Simulation summary

Formula; Space group; Theory; Result
Si4N4SO; #8; PBE; volume of the conventional unit cell (Z = 2) 255.6 Å³
LiNO3; R-3c; r2SCAN; "volume of the conventional unit cell (hexagonal axes) 283.2 Å³; number of atoms in the cell 30"
Zr3Fe3Ge2Si10; #3; PBE; "volume of the conventional unit cell 265.1 Å³; number of atoms in the cell 18"
VZr2Se6; #162; rVV10; "volume of the conventional unit cell 218.4 Å³; number of atoms in the cell 9; volume per atom 24.26 Å³"
VPO4; P63mc; r2SCAN+U; "volume of the conventional unit cell 241.3 Å³; number of atoms in the cell 12"
Bi3Pb; #8; PET-OMat-S (machine-learned potential); volume of the conventional unit cell (8 atoms) 284.7 Å³
tetragonal SrHfO3; #140; SevenNet-0 (machine-learned potential); "volume of the conventional unit cell 278.5 Å³; number of formula units Z 4; volume per atom 13.93 Å³"
LiLuW2O8; #13; HSE06; "volume of the conventional unit cell (24 atoms) 273.8 Å³; volume per atom 11.41 Å³"
BaMgPF; #129; PBEsol; "volume of the conventional unit cell 172.3 Å³; number of formula units Z 2; volume per atom 21.53 Å³"
KRbRuO2Cl4; #119; r2SCAN+D3(BJ); "volume of the conventional unit cell 429.8 Å³; number of formula units Z 2; volume per atom 23.88 Å³"
Tl4CaCd3F12; #229; r2SCAN; "volume of the conventional unit cell (40 atoms) 689.2 Å³; volume per atom 17.23 Å³"
Ba2BiAlO6; #225; r2SCAN+rVV10; "volume of the conventional unit cell 531.6 Å³; number of atoms in the cell 40; volume per atom 13.29 Å³"
alpha-Si3N4; -; GFN1-xTB (tight binding); volume of the conventional unit cell (Z = 4) 320.1 Å³
In2B3As5; #44; PET-OMAD-S (machine-learned potential); volume of the conventional unit cell (20 atoms) 368.4 Å³
TiWN2; #123; optB86b-vdW; volume of the conventional unit cell (Z = 1) 39.31 Å³
Ti7InN2; #225; PBEsol; volume of the conventional unit cell (40 atoms) 567.4 Å³